Crystal & Symmetry & System & Theory & Remark & Electron effective mass m* [mₑ] \\
\hline
C7H8ClNO6 & No. 2 & - & r2SCAN+rVV10 & - & 2.30 \\
BaIS & No. 71 & - & LDA & - & 0.79 \\
Ba2Cu(AsO4)2 & C2/m & - & r²SCAN & - & 11.00 \\
rubidium mercury gold selenide RbHgAuSe2 & No. 13 & - & r2SCAN+rVV10 & - & 0.37 \\
Sb4SiTe7 & No. 164 & - & r2SCAN+rVV10 & - & 0.25 \\
AsCa4OSb & No. 107 & - & r2SCAN+D3(BJ) & - & 0.26 \\
Ba2IClF2 & P4mm & - & r2SCAN+rVV10 & - & 0.52 \\
barium chromium niobium oxide Ba2CrNbO6 & No. 225 & - & rev-vdW-DF2 & not the ground state & 0.60 \\
Ca5MnN5 & Pbcm & - & r²SCAN & - & 2.10 \\
Al4GaN2P3 & No. 119 & - & HSE & - & 0.18 \\
PbLaO2Cl & P21/m & - & r²SCAN & - & 1.00 \\
C20H16Cl6N4O4 & No. 2 & - & r2SCAN+rVV10 & - & 3.20 \\
Mg4S3Se3Zn2 & No. 156 & - & GGA-PBEsol & - & 0.18 \\
actinium manganese iridium oxide Ac2MnIrO8 & No. 2 & - & r2SCAN+U & - & 3.00 \\
C6H17BiN2O5 & P-1 & - & PBEsol+D3(BJ) & - & 1.79 \\
Y2Ge2O7 & P43212 & - & r²SCAN & - & 0.48 \\
Fe2O9Sr3Te & No. 165 & - & r2SCAN+U & - & 4.00 \\
zirconium molybdenum oxide ZrMo2O8 & No. 164 & -1% uniaxial strain parallel to [1-100] & vdW-DF-C09 & - & 0.78 \\
potassium manganese phosphide KMnP & No. 129 & - & r2SCAN+rVV10 & - & 1.50 \\
potassium aluminum telluride KAlTe2 & No. 84 & - & HSE & - & 0.71 \\
CsRbS2SiTe & No. 12 & - & r2SCAN+rVV10 & - & 1.20 \\
BaCaMn2O5 & P4/mmm & - & r2SCAN+U & - & 1.10 \\
sodium zinc arsenide Na4ZnAs2 & No. 166 & - & WC & - & 0.15 \\
S3Sb2 & No. 11 & - & r2SCAN+D3(BJ) & - & 0.31 \\